Calculated properties

r2SCAN+U+rVV10 gives LiNbO3-type gallium iron oxide a cell volume (hexagonal axes) of 295.5 Å³ and a number of formula units Z of 6.
r2SCAN0 predicts that tetragonal TlAgTe2 (I-4m2) has a cell volume of 235.1 Å³ and a number of atoms in the cell of 8.
PET-OMat-S+D3(BJ) (machine-learned potential) gives tetragonal CuGa5Te8 (P-42m) a cell volume (Z = 1) of 411.9 Å³.
PBE+U gives triclinic K2V5O10 (P1) a cell volume of 251.4 Å³ and a number of atoms in the cell of 17.
r2SCAN meta-GGA gives hexagonal YPt3Zn2 (P6/mmm) a cell volume (6 atoms) of 103.9 Å³.
PET-OMat-S (machine-learned potential) predicts that ZnIn4Sb4S (R3m) has a cell volume (hexagonal axes) of 1010 Å³ and a number of atoms in the cell of 30.
HSE06 hybrid DFT gives orthorhombic SrMg2Li6 (Immm) a cell volume (Z = 2) of 466.7 Å³ and a volume per atom of 25.93 Å³.
r2SCAN meta-GGA gives trigonal CdZn5S4Se2 (P3m1) a cell volume (Z = 1) of 258.2 Å³.
r2SCANh gives hexagonal BaErAl3SiO3N4 (P63mc) a cell volume of 321.4 Å³ and a number of atoms in the cell of 26.
rVV10 predicts that HfSTe (P3m1) has a cell volume (15 atoms) of 404.6 Å³.
r2SCAN meta-GGA predicts that orthorhombic Sc6Ni5Ru (Cmmm) has a cell volume of 377.0 Å³ and a number of formula units Z of 2.
r2SCAN meta-GGA predicts that orthorhombic Ti6Nb2CN7 (Imm2) has a cell volume of 316.8 Å³ and a number of formula units Z of 2.
r2SCAN meta-GGA predicts that trigonal Cu2C2N2SeO (P3m1) has a cell volume (16 atoms) of 273.3 Å³ and a volume per atom of 17.08 Å³.
DFT (PBE) gives tetragonal Ba2ZrTiO6 (P4/mmm) a cell volume of 140.4 Å³, a number of formula units Z of 1 and a volume per atom of 14.04 Å³.
DFT (PBE) predicts that tetrataenite (NiFe) has a cell volume (2 atoms) of 22.75 Å³.
DFT-LDA predicts that monoclinic Ti4CN3 (C2/m) has a cell volume of 148.6 Å³ and a number of formula units Z of 2.
r2SCAN meta-GGA gives Hf2Zr6B5AsN4 (P63/mmc) a cell volume of 447.1 Å³ and a number of atoms in the cell of 36.
r2SCAN+U+rVV10 predicts that rhombohedral CsMgMn2I8 (R-3) has a cell volume (hexagonal axes) of 1400 Å³, a number of formula units Z of 3 and a volume per atom of 38.90 Å³.
r2SCAN meta-GGA gives monoclinic Ta5NbC6 (C2/m) a cell volume of 267.1 Å³, a number of formula units Z of 2 and a volume per atom of 11.13 Å³.
r2SCAN+rVV10 predicts that monoclinic C16H21NO2 (P21) has a cell volume (80 atoms) of 658.4 Å³ and a volume per atom of 8.230 Å³.
r2SCAN+rVV10 predicts that Zn2In2Al3SbN8 (P1) has a cell volume (16 atoms) of 198.4 Å³.
r2SCAN meta-GGA gives hexagonal Sc6NiIn2 (P-62m) a cell volume (Z = 1) of 199.7 Å³ and a volume per atom of 22.19 Å³.
r2SCAN+rVV10 gives hexagonal TlLaTe2 (P63/mmc) a cell volume of 300.5 Å³ and a number of atoms in the cell of 8.
r2SCAN meta-GGA predicts that rock-salt chromous sulfide has a cell volume (8 atoms) of 128.9 Å³.